Formula  Space group  Functional  Mean Bader charge (Ba) [e]  Mean Bader charge (Si) [e]  Mean Bader charge (S) [e]
Ba3SiS5  I4/mcm  r2SCAN+rVV10  1.50  2.74  -1.45